{"compound": "SrCaSi₄", "space_group": "P-3m1", "method": "PBEsol", "conventional cell volume [Å³]": 131.5, "number of atoms in the cell": 6, "volume per atom [Å³]": 21.92}
{"compound": "V₆NiSi", "space_group": "Pm-3", "method": "r2SCAN", "conventional cell volume [Å³]": 101.2, "number of atoms in the cell": 8, "volume per atom [Å³]": 12.65}
{"compound": "La₂Au₃Zn₄In", "space_group": "P-4m2", "method": "r2SCAN", "conventional cell volume [Å³]": 210.9, "number of formula units Z": 1}
{"compound": "LiCa2C12As", "space_group": "P-3m1", "method": "r2SCAN", "conventional cell volume [Å³]": 185.6, "number of formula units Z": 1}
{"compound": "Tl₃InCr₂Se₆", "space_group": "C2/m", "method": "r2SCAN+rVV10", "conventional cell volume [Å³]": 583.2, "number of atoms in the cell": 24}
{"compound": "Cu₂As", "space_group": "P4/nmm", "method": "r2SCAN", "conventional cell volume [Å³]": 83.97, "number of formula units Z": 2}
{"compound": "ScZr₂Ag", "space_group": "Pmma", "method": "r2SCAN", "conventional cell volume (8 atoms) [Å³]": 174.4}
{"compound": "SrLuCuSe2S", "space_group": "Cmc21", "method": "r2SCAN", "conventional cell volume (Z = 4) [Å³]": 553.3}
{"compound": "La₂Rh₄NiPdB₂", "space_group": "I4/mmm", "method": "HSE12", "conventional cell volume (Z = 2) [Å³]": 301.5, "volume per atom [Å³]": 15.08}
{"compound": "La5Ir3", "space_group": "P4/ncc", "method": "r2SCAN", "conventional cell volume (32 atoms) [Å³]": 868.5}
{"compound": "LuWO4", "space_group": "P2/c", "method": "MACE-MPA-0 (machine-learned potential)", "conventional cell volume (12 atoms) [Å³]": 146.1, "volume per atom [Å³]": 12.18}
{"compound": "BaGeB2Se6", "space_group": "P1", "method": "r2SCAN", "conventional cell volume [Å³]": 233.5, "number of atoms in the cell": 10}